{"compound": "TlRb3Cl4", "space_group": "Im-3m", "method": "r2SCAN+rVV10", "mass density [g/cm3]": 4.35, "cohesive energy of the solid [eV per atom]": 3.28}
{"compound": "SnPbF6", "space_group": "R-3", "method": "r2SCAN meta-GGA", "mass density [g/cm3]": 6.78, "cohesive energy of the solid [eV per atom]": 4.10}
{"compound": "wurtzite manganous oxide", "method": "r2SCAN+U", "mass density [g/cm3]": 4.43, "ΔE vs. competing phases [meV atom⁻¹]": -101, "observed": "MnO (Fm-3m): density = 5.4 g/cm³ (given as specific gravity)"}
{"compound": "RbSiON", "space_group": "Iba2", "method": "r2SCAN meta-GGA", "mass density [g/cm3]": 4.00, "cohesive energy of the solid [eV per atom]": 5.07}
{"compound": "Bi2S2IBr", "space_group": "Pmm2", "method": "r2SCAN+rVV10", "mass density [g/cm3]": 5.83, "ΔE vs. competing phases [meV atom⁻¹]": 56, "cohesive energy of the solid [eV per atom]": 2.89}
{"compound": "ordered Zr0.5Ti0.5O2", "space_group": "Cmcm", "system": "NM calculation", "method": "r2SCAN+U", "mass density [g/cm3]": 4.07, "observed": "Zr0.5Ti0.5O2 (orthorhombic, Pbcn): density = 5.15 g/cm³ (theoretical density from unit cell)"}
{"compound": "bismuth orthoborate (BiBO3)", "space_group": "R3m", "method": "optB86b-vdW", "mass density [g/cm3]": 7.35, "ΔE vs. competing phases [meV atom⁻¹]": 62}
{"compound": "Sc3B4S", "space_group": "P-6m2", "method": "r2SCAN meta-GGA", "mass density [g/cm3]": 3.70, "ΔE vs. competing phases [meV atom⁻¹]": 64, "cohesive energy of the solid [eV per atom]": 6.12, "N(E_F) [per eV per atom]": 0.35}
{"compound": "MgAlSiN3", "space_group": "Cc", "method": "r2SCAN meta-GGA", "mass density [g/cm3]": 3.19, "ΔE vs. competing phases [meV atom⁻¹]": 0, "cohesive energy of the solid [eV per atom]": 5.51}
{"compound": "LaAsS", "space_group": "Pnma", "method": "r2SCAN meta-GGA", "mass density [g/cm3]": 5.66, "ΔE vs. competing phases [meV atom⁻¹]": -90, "cohesive energy of the solid [eV per atom]": 5.15, "N(E_F) [per eV per atom]": 0.00}
{"compound": "Al4PtCe", "space_group": "Cmcm", "method": "r2SCAN meta-GGA", "mass density [g/cm3]": 6.46, "ΔE vs. competing phases [meV atom⁻¹]": 30, "cohesive energy of the solid [eV per atom]": 4.79, "N(E_F) [per eV per atom]": 0.47}
{"compound": "TaRhSn", "space_group": "P-62m", "method": "r2SCAN meta-GGA", "mass density [g/cm3]": 12.94, "ΔE vs. competing phases [meV atom⁻¹]": 291, "cohesive energy of the solid [eV per atom]": 5.79, "N(E_F) [per eV per atom]": 0.75}
{"compound": "LuLaPbS4", "space_group": "Pnma", "method": "r2SCAN meta-GGA", "mass density [g/cm3]": 6.19, "cohesive energy of the solid [eV per atom]": 5.19}
{"compound": "TiTa2Al", "space_group": "P4/mmm", "method": "DFT (PBEsol)", "mass density [g/cm3]": 10.90, "average nearest-neighbour interatomic distance [Å]": 2.796, "unit cell dimension a [Å]": 3.365, "c [Å]": 5.872, "⟨d_NN⟩ (Ta site, 14-fold coordination) [Å]": 2.979}
{"compound": "V2MgO3", "space_group": "C2/m", "method": "r2SCAN+rVV10", "mass density [g/cm3]": 5.03, "cohesive energy of the solid [eV per atom]": 5.88}
{"compound": "MgPbOCl2", "space_group": "C2/m", "method": "r2SCAN meta-GGA", "mass density [g/cm3]": 5.22, "ΔE vs. competing phases [meV atom⁻¹]": 139, "cohesive energy of the solid [eV per atom]": 3.88}
{"compound": "Fe3Ca5O12", "space_group": "P-1", "method": "r2SCAN+U", "mass density [g/cm3]": 4.02, "ΔE vs. competing phases [meV atom⁻¹]": 71, "N(E_F) [per eV per atom]": 0.10}
{"compound": "Nb4Pb2K2O13", "space_group": "Amm2", "method": "r2SCAN meta-GGA", "mass density [g/cm3]": 5.86, "ΔE vs. competing phases [meV atom⁻¹]": 26, "cohesive energy of the solid [eV per atom]": 5.88}
{"compound": "SrSe11O23", "space_group": "Pm", "method": "r2SCAN+rVV10", "mass density [g/cm3]": 4.30, "ΔE vs. competing phases [meV atom⁻¹]": 32, "cohesive energy of the solid [eV per atom]": 3.70}
{"compound": "ZrSiP2N6", "space_group": "C2/c", "method": "r2SCAN meta-GGA", "mass density [g/cm3]": 4.66, "ΔE vs. competing phases [meV atom⁻¹]": -11, "cohesive energy of the solid [eV per atom]": 5.61}
{"compound": "MnPdCl6", "space_group": "R-3", "method": "PBE+U", "mass density [g/cm3]": 3.34}
{"compound": "HoTeF", "space_group": "P-3m1", "method": "r2SCAN+rVV10", "mass density [g/cm3]": 6.80, "ΔE vs. competing phases [meV atom⁻¹]": 510}
{"compound": "InMnAs", "space_group": "P4/nmm", "method": "r2SCAN meta-GGA", "mass density [g/cm3]": 5.70, "cohesive energy of the solid [eV per atom]": 3.05, "N(E_F) [per eV per atom]": 0.20}
{"compound": "La8Mn3Fe4O24", "space_group": "R-3", "method": "r2SCAN+U", "mass density [g/cm3]": 6.58}
{"compound": "MgCaGe", "space_group": "F-43m", "method": "DFT (PBEsol)", "mass density [g/cm3]": 3.009, "average nearest-neighbour interatomic distance [Å]": 2.906, "avg. distance from Mg to its 4 NNs [Å]": 2.906, "avg. distance from Ca to its 4 NNs [Å]": 2.906}
{"compound": "Mg7Si2O14H6", "space_group": "P6_3", "method": "r2SCAN meta-GGA", "mass density [g/cm3]": 2.98, "ΔE vs. competing phases [meV atom⁻¹]": -2, "cohesive energy of the solid [eV per atom]": 5.05, "observed": "density = 2.96 g/cm³ (Phase A, calculated from crystal structure)"}
{"compound": "diiron trioxide (Fe2O3)", "space_group": "Cmc2_1", "method": "DFT (PBE)", "mass density [g/cm3]": 3.34, "ΔE vs. competing phases [meV atom⁻¹]": -27, "cohesive energy of the solid [eV per atom]": 5.12, "observed": "Fe2O3 (R-3c): cohesive energy = 2404.3 kJ/mol, or 4.9838 eV per atom (standard enthalpy of atomisation at 298 K); Fe2O3 (α (hematite), R-3c): density = 5.26 g/cm³"}
{"compound": "SnMnCs2Te4", "space_group": "Fddd", "method": "DFT (PBE)", "mass density [g/cm3]": 4.46, "ΔE vs. competing phases [meV atom⁻¹]": 10, "cohesive energy of the solid [eV per atom]": 2.88}
{"compound": "VI2", "space_group": "Pbcn", "method": "r2SCAN meta-GGA", "mass density [g/cm3]": 5.34, "ΔE vs. competing phases [meV atom⁻¹]": 99, "cohesive energy of the solid [eV per atom]": 3.16, "observed": "VI2 (P-3m1): cohesive energy = 3.4 eV per atom (heats of formation); VI2 (hexagonal, P-3m1): density = 5000 kg/m³"}
{"compound": "MoTa4Sb2", "space_group": "I4/mmm", "method": "r2SCAN meta-GGA", "mass density [g/cm3]": 13.63, "cohesive energy of the solid [eV per atom]": 6.04, "N(E_F) [per eV per atom]": 0.61}
{"compound": "Th2OSe3", "space_group": "P-3m1", "method": "r2SCAN+rVV10", "mass density [g/cm3]": 7.06, "ΔE vs. competing phases [meV atom⁻¹]": 215, "cohesive energy of the solid [eV per atom]": 6.38}
{"compound": "YSb", "space_group": "P63/mmc", "method": "r2SCAN+rVV10", "mass density [g/cm3]": 5.75, "ΔE vs. competing phases [meV atom⁻¹]": 82, "cohesive energy of the solid [eV per atom]": 4.89, "N(E_F) [per eV per atom]": 0.11, "observed": "YSb (Fm-3m): cohesive energy = 911 kJ/mol (heats of formation); YSb (cubic, Fm-3m): density = 5.97 g/cm³"}